First-principles data

compound	space group	method	remark	result
NaBiS2	R-3m	DFT-r2SCAN	-	conventional cell volume (hexagonal axes) 287.5 Å³; number of atoms in the cell 12
ZrBe2P2	P-3m1	DFT-r2SCAN	-	volume of the conventional unit cell (Z = 1) 70.40 Å³
SnSi3	P3m1, #156	PET-OMAD-S (machine-learned potential)	-	volume of the conventional unit cell 186.1 Å³; number of formula units Z 2
rhombohedral WS2	-	GFN1-xTB (tight binding)	doubtful: it relaxed to a cell whose proportions differ from the given one's by over 8%	unit-cell volume (hexagonal axes) 152.5 Å³; number of atoms in the cell 9
HfZrO4	P-4m2	DFT-PBEsol	-	cell volume 65.96 Å³; number of atoms in the cell 6
CdHfCl6	R-3m, #166	rev-vdW-DF2	doubtful	volume of the unit cell (hexagonal axes, Z = 3) 826.6 Å³
NbCrAl	Amm2, #38	DFT-r2SCAN	-	volume of the conventional unit cell (Z = 8) 365.0 Å³
Li8SeS3	Pm-3m, #221	DFT-PBE	-	unit cell volume 192.9 Å³; number of formula units Z 1
ScRuNiSi2	I-4m2, #119	SevenNet-0 (machine-learned potential)	-	cell volume 149.6 Å³; number of formula units Z 2
La2NCl3	Ibam, #72	DFT-PBE	-	unit cell volume (24 atoms) 607.4 Å³; volume per atom 25.31 Å³
BaAuAgGe2	F222, #22	HISS+SOC	-	unit cell volume 451.5 Å³; number of formula units Z 4; volume per atom 22.57 Å³
Mg3SnBr3	Pm-3m, #221	DFT-PBEsol	-	unit cell volume 182.8 Å³; number of formula units Z 1
PbGeSi6	Cm, #8	optB86b-vdW	-	unit cell volume 366.2 Å³; number of formula units Z 2; volume per atom 22.89 Å³
PbSrAsBr	R3m, #160	r2SCAN+rVV10	-	volume of the conventional unit cell (hexagonal axes, Z = 3) 386.2 Å³
VPd2Au	Cmcm, #63	DFT-PBEsol	not the ground state	cell volume V (Z = 4) 236.4 Å³; volume per atom 14.78 Å³
CsNbO3	Amm2, #38	MACE-MPA-0 (machine-learned potential)	-	conventional cell volume 201.8 Å³; number of atoms in the cell 10
Ti2S3	Immm, #71	SevenNet-l3i5 (machine-learned potential)	-	unit cell volume 176.0 Å³; number of formula units Z 2
L12 FePd3	Pm-3m	MS-PBEl	-	volume of the conventional unit cell (Z = 1) 56.96 Å³
elpasolite Cs2LiLaCl6	Fm-3m	DFT (LDA)	-	cell volume (Z = 4) 1117 Å³
Zr7Rh6	R-3m, #166	DFT-PBEsol	-	cell volume V (hexagonal axes) 685.0 Å³; number of formula units Z 3
Mn3Co4Al	Cmmm, #65	MACE-MPA-0 (machine-learned potential)	-	unit-cell volume 188.9 Å³; number of formula units Z 2
Ir2Cu3Zn3	Pmmm, #47	DFT-r2SCAN	-	conventional cell volume 102.9 Å³; number of atoms in the cell 8; volume per atom 12.86 Å³
RbNa2As	Fm-3m, #225	PET-MAD-S 1.6 (machine-learned potential)	-	unit cell volume (Z = 4) 423.3 Å³
Pd7Ir	Fm-3m	vdW-DF-C09	-	unit cell volume (Z = 4) 461.8 Å³
RbSnBi	P63mc, #186	SevenNet-0 (machine-learned potential)	-	cell volume (Z = 2) 260.6 Å³
ordered Ge1.5Sn1.5N4	P-6, #174	DFT-r2SCAN	-	unit cell volume (14 atoms) 200.2 Å³; volume per atom 14.30 Å³
Ti2WZn	Fm-3m, #225	DFT (LDA)	-	unit-cell volume (16 atoms) 236.6 Å³
Fe2Pt3Ni	P2/m, #10	EAM (force field)	-	conventional cell volume 76.51 Å³; number of atoms in the cell 6; volume per atom 12.75 Å³
Co6PtNi	P4/mmm, #123	EAM (force field)	-	volume of the unit cell 91.62 Å³; number of formula units Z 1
Y2Ac3Al3O12	Ia-3d	DFT-r2SCAN	-	volume of the conventional unit cell (160 atoms) 2302 Å³
zircon-type EuVO4	-	r2SCAN0	-	unit cell volume 328.8 Å³; number of formula units Z 4
Li2O	Fm-3m, #225	PET-OMAD-S (machine-learned potential)	-	volume of the conventional unit cell 96.03 Å³; number of atoms in the cell 12